DFT results

AgCoSe2 in R-3m; r2SCAN shifted to the HSE06 gap; calculated offset of the absorption onset above the band gap 1.44 eV; photon energy at which the direct absorption coefficient reaches 10 μm⁻¹ 2.11 eV; direct-transition absorption coefficient α(589 nm) 9.5 per μm; ideal solar conversion efficiency of a 0.5 micron thick PV cell without phonon-assisted absorption 3.5 %
amorphous In72Ge28 oxide; r2SCAN with HSE06's shift (remark: a learned potential made the glass); index of refraction (n) for 633 nm light 2.022